crystal	symmetry	system	method	remark	result
rhombohedral C2Cr4NNb	R-3m	double counting: fixed, bands: pbesol, kelvin: 600	PBEsol+DMFT at 600 K with a fixed double counting	-	magnetic ions' share of the states at the poorer edge of the gap by DMFT, taken as 0 if there is no gap or a wide band sets it 0.00 %
triclinic CuPt2SnO7 (copper platinum tin oxide)	P-1	-	r2SCAN+U	-	formation energy -1.00 eV/atom
orthorhombic Pd4PtIn intermetallic	Cmmm	-	r²SCAN	metallic, and in good metals electrons carry most of the heat	bulk over shear modulus 3.67; longitudinal sound speed 4.35 km/s; transverse sound speed 1.95 km/s; mean sound speed 2.20 km/s; Debye temperature 261 K; minimum lattice thermal conductivity 0.73 W/(m K)
triclinic BaGa2O14P4	P-1	electrons	r2SCAN with spin–orbit coupling	-	Seebeck coefficient at 900 K (doping 1e+18 per cm³) -556 μV/K; Seebeck coefficient at 900 K (doping 1e+19 per cm³) -359 μV/K; Seebeck coefficient at 900 K (doping 1e+20 per cm³) -174 μV/K